With PET-OMAD-S (machine-learned potential), we obtain for Zr5TaGe4 (P4/m) a mean atomic volume of 18 Å³/atom.

With r²SCAN+rVV10, we obtain for GaS (R3m) (at 300 K) a 50% quantile of the κL-weighted phonon frequency distribution for a 100 nm grain size of 88 cm^-1 and a 90% quantile of the κL-weighted phonon frequency distribution for a 100 nm grain size of 145 cm^-1.

Calculations on Sr2CoTaO6 (Fm-3m) with r²SCAN+U yield a rigidity modulus of 121 GPa, an elastic modulus of 300 GPa, a Poisson's coefficient ν of 0.24, a density of 7.23 g/cc, a B of 191 GPa and a universal anisotropy index A^U of 0.04.

With r2SCAN, we obtain for Y2Zn2In (Cmmm) a reflectivity at 450 nm of 48 %, a reflectivity at 550 nm of 42 %, a reflectivity at 633 nm of 46 % and a reflectivity at 650 nm of 48 %.

With PBEsol, we obtain for cubic lithium antimonide (+1.2% shear strain between [110] and [001]) a softest optical mode frequency at q = 0 (negative if unstable) of 172.0 cm^-1.

Calculations on MgTaV2O6 (P1) with r²SCAN+U yield a K/G of 2.19, a vl of 6.78 km s⁻¹, a transverse speed of sound of 3.61 km s⁻¹, an average sound velocity of 4.03 km s⁻¹, a Debye temperature θD of 544 K and an amorphous limit of the lattice thermal conductivity of 1.6 W m-1 K-1.

Calculations on YInTe2 (C2/m) with r²SCAN+rVV10 yield a theoretical band gap Eg of 0.8 eV.

With r²SCAN+rVV10, we obtain for C22H40N14S4 (P-1) a number of 2p electrons per carbon atom in filled states of 2.7, an occupied C 2p band center relative to the valence band maximum of -5.27 eV, a number of 1s electrons per hydrogen atom in filled states of 0.6, an occupied H 1s band center relative to the valence band maximum of -6.06 eV, a number of 2p electrons per nitrogen atom in filled states of 3.8 and an occupied N 2p band center relative to the valence band maximum of -5.03 eV.

Calculations on CdGePSb (I2_12_12_1) with r2SCAN yield a density of 5.242 g/cc, a mean nearest-neighbour distance of 2.502 angstrom, a unit cell dimension a of 5.962 angstrom, a b-axis length of 6.162 angstrom, a c-axis length of 11.65 angstrom and an average nearest-neighbor distance at the 4-coordinate Sb site of 2.700 angstrom.

Calculations on Hf3Ti (Imm2) with r2SCAN yield an imaginary part of the interband dielectric function at 3 eV of 17 and an imaginary part of the interband dielectric function at 5 eV of 8.3.

Calculations on Rb2CaZnF6 (Fm-3m) with r²SCAN shifted to the HSE06 gap yield a direct absorption onset at α = 10 μm⁻¹ of 9.66 eV, a 589 nm absorption coefficient due to k-conserving transitions of 0.00 per μm and a maximum theoretical PV efficiency for a 0.5-micrometer-thick absorber (direct absorption only) of 0.0 %.

Calculations on C7H10OS4Si (P-1) with r²SCAN+rVV10 yield an average H Bader charge of 0.05 e, an average Si Bader charge of 2.93 e, an average C Bader charge of -0.42 e, an average O Bader charge of -1.19 e and an average S Bader charge of 0.19 e.

Calculations on Y5SbTe4 (I4/mmm) with r²SCAN+rVV10 yield a Bader volume averaged over Y sites of 17.4 Å3, a Bader volume averaged over Sb sites of 41.7 Å3 and a Bader volume averaged over Te sites of 40.8 Å3.

With r²SCAN+rVV10, we obtain for Tl2YP2S7 (C2/c) a theoretical min. direct gap (incl. SOC) of 2.41 eV.

With r²SCAN+rVV10, we obtain for Pd4Au6Po4Te7 (C2/m) (no spin) a mean atomic volume of 24 Å³/atom.

Calculations on BaCa2PdO5 (Immm) with r2SCAN yield a number of 5p electrons per barium atom in filled states of 5.9, a mean energy of the filled barium 5p states measured from the Fermi level of -11.23 eV, a number of 4d electrons per palladium atom in filled states of 7.8, a mean energy of the filled palladium 4d states measured from the Fermi level of -3.99 eV, a number of 2p electrons per oxygen atom in filled states of 5.2 and a mean energy of the filled oxygen 2p states measured from the Fermi level of -2.14 eV.

Calculations on Hg2InCl (Cmcm) with r²SCAN+rVV10 yield a ρλ along the worst axis of 308 ×10⁻¹⁶ Ω m².

With r2SCAN, we obtain for yttrium scandate (P6_3cm) (at 300 K) a percentage ratio of third-order to harmonic forces under classical thermal sampling of 15, a percentage contribution of four-phonon processes to the scattering of heat-carrying phonons of 4 and a coherence contribution to lattice thermal conductivity in percent of 6.

Calculations on GaN with a La0.8Sr0.2O1.4 overlayer with r2SCAN (remark: a learned potential made the glass) yield an insulator density of 5.525 g/cc and a high-frequency dielectric constant of the insulator of 3.875.

With r²SCAN+U, we obtain for Ni3Fe4(PO4)6 (P-1) a net magnetization of 0.0 Bohr magnetons per atom.

Calculations on tetradymite (Bi14Te13S8) (at 300 K) with r²SCAN+rVV10 yield a median phonon group velocity (heat-carrying modes, minimum-κ direction) of 1.0 km s⁻¹ and a median phonon lifetime (heat-carrying modes, minimum-κ direction) of 79 ps.

With r2SCAN, we obtain for RaSrInSbO6 (F-43m) a CBM effective mass of 0.21 m_e.

With r2SCAN, we obtain for Sc3Sn (P6_3/mmc) a net magnetization of 0.6 Bohr magnetons per atom.

Calculations on Cr3Ga (Pm-3n) with r2SCAN yield a volume scaling exponent of the magnetic moment of 0.99 and a B of 91.9 GPa.